DFT-LDA gives zirconium copper silicide (Zr2Cu3Si) (R-3m) (using the Zr2Rh3Si cell parameters) (remark: doubtful: a missing or small moment may come from starting with too little spin, or none) a DOS within ~0.2 eV of E_F of 1.414 states/eV per atom and a maximum local spin moment of 0.000 μ_B.
r2SCAN+rVV10 gives Ba3Si4As6 (P21/m) a m*_h,b of 0.38 mₑ, a hole mass m_h at 8 degrees from [10−1] of 0.77 mₑ and a m_h at 22° to the (100) plane normal of 1.1 mₑ.
r2SCAN+SOC gives electrons in La6ZnGe2S14 (P3) a max. power factor/τ (T = 300 K) of 7.8 ×10¹⁰ W/(m K² s) and a max. power factor/τ (T = 600 K) of 16 ×10¹⁰ W/(m K² s).
DFT (r2SCAN) predicts that zirconium palladium germanide (ZrPd7Ge2) (I4/mmm) has an ω_p of 4.07 eV, a root mean square (RMS) electron velocity on the Fermi surface of 6.78 ×10⁵ m/s, a resistivity–mean free path product (ρλ) of 21.0 ×10⁻¹⁶ Ω m², a lowest Drude plasma frequency of 3.29 eV, a largest principal plasma frequency of 4.41 eV and a ρλ product along the best axis of 17.7 ×10⁻¹⁶ Ω m².
DFT (r2SCAN) predicts that intermetallic CrPd4 (I4/m) has a volume dependence of the magnetic moment, ∂ln m/∂ln V of 0.63 and a bulk modulus of elasticity of 170 GPa.
optB88-vdW predicts that intermetallic NiAgIn (F-43m) has a mean atomic volume of 19 A^3/atom.
r2SCAN+SOC predicts that SrCa2BN3 (P4/mmm) (remark: The undoped crystal's own electrons and holes change the coefficient by 10 μV/K or more up to 10¹⁹ per cm³ at 600 K and up to 10¹⁹ at 900 K, and the second set's often at heavier doping and lower temperature too. Those values, of which some even have their sign reversed, hang on the gap, and on giving electrons and holes the same relaxation time. r2SCAN usually makes a gap too narrow. HSE06 gives these bands a gap of 0.87 eV) has a relaxation-time-normalized electrical conductivity of the undoped crystal parallel to the a axis at room temperature of 0.00028 ×10¹⁸ per Ω m s, a relaxation-time-normalized electrical conductivity of the undoped crystal parallel to the a axis at 600 K of 0.067 ×10¹⁸ per Ω m s, a relaxation-time-normalized electrical conductivity of the undoped crystal parallel to the a axis at 900 K of 0.51 ×10¹⁸ per Ω m s, an intrinsic σ/τ along c at room temperature of 0.00023 ×10¹⁸ per Ω m s, an intrinsic σ/τ along c at 600 K of 0.054 ×10¹⁸ per Ω m s and an intrinsic σ/τ along c at 900 K of 0.41 ×10¹⁸ per Ω m s.
r2SCAN+rVV10 predicts that strontium tin nitride (Sr3SnN) (C2/m) has a mean net atomic charge of Sr from Bader analysis of 1.31 e, a mean net atomic charge of Sn from Bader analysis of -1.98 e and a mean net atomic charge of N from Bader analysis of -1.95 e.
GW (G0W0 from r2SCAN) gives kesterite Ag2ZnGeS4 a theoretical E_g of 2.2 eV. Measurements on Ag2ZnGeS4 (tetragonal, I-42m) find a band gap of 2.5 eV.
PBE0 predicts that BaZnP2O7 (P-1) has a ΔH_f of -2.5 eV atom⁻¹.
r2SCAN+SOC gives chalcopyrite MgSnAs2 (remark: The undoped crystal's own electrons and holes change the coefficient by 10 μV/K or more up to 10¹⁸ per cm³ at 900 K, and the second set's often at heavier doping and lower temperature too. Those values hang on the gap, and on giving electrons and holes the same relaxation time. r2SCAN usually makes a gap too narrow. HSE06 gives these bands a gap of 1.25 eV) an intrinsic Seebeck coefficient along the a axis at 600 K of -577 μV K⁻¹, an intrinsic Seebeck coefficient along the a axis at 900 K of -370 μV K⁻¹, a c-axis Seebeck coefficient α_c (undoped, T = 600 K) of -553 μV K⁻¹ and a c-axis Seebeck coefficient α_c (undoped, T = 900 K) of -350 μV K⁻¹.
DFT (r2SCAN) gives intermetallic NbIr3 (P63/mmc) a V_zz at the Nb nucleus of -3.12 ×10²¹ V/m², a η_Q(Nb) of 0.00, a size of the Nb NMR quadrupolar coupling C_Q of 24.1 MHz and a highest nuclear quadrupole resonance frequency of niobium of 4.02 MHz.
r2SCAN with HSE06 band edges gives O on P's site in HgP2 (Pna21) (site 4a at 0.01 0.73 0.15, in the growth that favours it most) a formation energy (E_F = E_g/2) of 1.93 eV.
DFT (r2SCAN) predicts that the (112) surface of CaNiIn4 (Cmcm) has an E_ad (intact NH3, r2SCAN) of -0.90 eV.
r2SCAN+rVV10 predicts that C8H18Cl3O5Pr (P-1) has an electron DOS effective mass of 15 mₑ, a conduction-band effective DOS at room temperature of 1.4e+21 cm⁻³, an energy separation to the next conduction band of 0.04 eV, a hole effective mass m_h* of 6.9 mₑ, a hole density-of-states effective mass of 7.1 mₑ and a valence band effective density of states N_v at room temperature of 4.7e+20 cm⁻³.
r2SCAN+rVV10 predicts that a-Al2O3-TiO2 (34.2 mol% Al2O3, balance TiO2) (remark: a learned potential made the glass; this method failed its lab check; its conductivities tend to be low) has a κ_AF at room temperature of 1.34 W/(m K) and a thermal diffusivity at room temperature of 0.518 mm²/s.
DFT (r2SCAN) gives intermetallic RhPdPt (P3m1) a V_zz at the Rh nucleus of -0.37 ×10²¹ V/m², a η_Q(Rh) of 0.00, a V_zz at the Pd nucleus of 2.18 ×10²¹ V/m², a η_Q(Pd) of 0.00, a size of the Pd NMR quadrupolar coupling C_Q of 34.8 MHz and a highest nuclear quadrupole resonance frequency of palladium of 10.4 MHz.
r2SCAN+rVV10 and r2SCAN predicts that calcium indium phosphide (CaIn2P2) (R-3m) has a frequency of the strongest IR mode of 264 1/cm, an I_IR of the strongest band of 1983 km/mol, a ΣI_IR of 3048 km/mol and a highest polar longitudinal optical phonon frequency of 334 1/cm.
r2SCAN+rVV10 predicts that CdBeS2 (Pna21) has a shear modulus μ of 34 GPa and a tensile modulus of 89 GPa.
DFT (r2SCAN) gives intermetallic Mg5AgIn8 (I-4) a mean atomic volume of 24 A^3/atom.
r2SCAN with HSE06 band edges predicts that N on S's site in AgGaSiS4 (I-4) (in the growth that favours it most) (remark: further charges may be stable) has an E_f(q = +2, E_F = E_VBM) of 3.29 eV, an E_f(q = +1, E_F = E_VBM) of 3.71 eV, an E_f(q = 0, E_F = E_VBM) of 2.89 eV and an E_f(q = -1, E_F = E_VBM) of 3.84 eV.
hybrid DFT (HSE06) predicts that ordered Mg0.875Cd0.0625Zn0.0625O (P4/mmm) has a ΔH_f of -2.6 eV atom⁻¹.
PET-MAD-S 1.6 (machine-learned potential) predicts that ordered In0.2Al0.8N (Imm2) ((001) biaxial strain, ε = -2%) has a mean atomic volume of 11 A^3/atom.
DFT (PBEsol) predicts that BeSnSSe (P3m1) has a lowest zone-center optical phonon frequency (negative if imaginary) of 51.66 1/cm.